Simulation summary

crystal  system  theory  remark  result
tellurium substituted for germanium or silicon at the interface of Si0.5Ge0.5 grown on Si(001)  1.69 x 10^14 cm^-2  DFT (r2SCAN)  the alloy is an ordered stand-in  substitutional impurity energy on the silicon site in the bulk region of Si0.5Ge0.5, referenced to the principal interface site 0.09 eV; substitutional impurity energy on the germanium site in the bulk region of Si0.5Ge0.5, referenced to the principal interface site 0.14 eV
substitutional N on Ge or Si sites at the Si/Si0.75Ge0.25(001) heterointerface  1.66 x 10^14 cm^-2  DFT (r2SCAN)  another sort of site lies lower; the alloy is an ordered stand-in; a nearly equal site gives another shift  ΔE (main interface site → interstitial site in Si interior) -0.30 eV
H in an interstitial site at the interface of a TiN(001) film with an In0.5Ga0.5As(001) substrate  1.44 x 10^14 cm^-2  hybrid DFT (HSE06)  the contact is strongly strained; an idealized interface; the same calculation in r2SCAN failed its lab check on Si and Ge  E_rel of an interstitial in the In0.5Ga0.5As interior vs. the main interface site 1.77 eV; energy at an interstitial site in the interface with respect to the main interfacial site 0.00 eV; E_rel of an interstitial in the TiN interior vs. the main interface site 2.45 eV